Simulation summary

According to r2SCAN+rVV10, orthorhombic Al2SnS4 in Fddd has a Wulff shape elongation of 1.24, a degree of flatness of the equilibrium particle shape of 1.78, a dominant facet family's share of the equilibrium crystal shape (ECS) area of 29 %, a Wulff-averaged surface energy of 0.45 J/m², a formation energy at a particle size of 5 nm of -0.946 eV per atom and a sphericity (Wulff construction) of 0.88.
According to r2SCAN+rVV10, tetragonal ordered Mg0.5Zn0.5Te in P-4m2 has a Wulff shape elongation of 1, a degree of flatness of the equilibrium particle shape of 1.04, a dominant facet family's share of the equilibrium crystal shape (ECS) area of 61 %, a Wulff-averaged surface energy of 0.44 J/m², a formation energy at a particle size of 5 nm of -0.649 eV per atom and a sphericity (Wulff construction) of 0.92.